1. KTlIn₂I₈ in No. 119: r2SCAN+rVV10 occupied In 5s band center relative to the valence band maximum -5.58 eV, In 5p orbital occupancy per atom 1.6, I 5p orbital occupancy per atom 5.3, occupied I 5p band center relative to the valence band maximum -0.98 eV
2. TlAuCl₃ in No. 12: r2SCAN+rVV10 occupied Cl 3p band center relative to the valence band maximum -2.63 eV